Calculated properties

Formula & Space group & Theory & Result \\
\hline
tantalum ruthenium nitride TaRuN & P4/nmm & PET-OMAD-S (machine-learned potential) & cell volume (6 atoms) 70.53 Å³ \\
tungsten aluminum sulfide WAlS4 & P21/c & hybrid DFT (HSE06) & cell volume 219.6 Å³; number of atoms in the cell 12; volume per atom 18.30 Å³ \\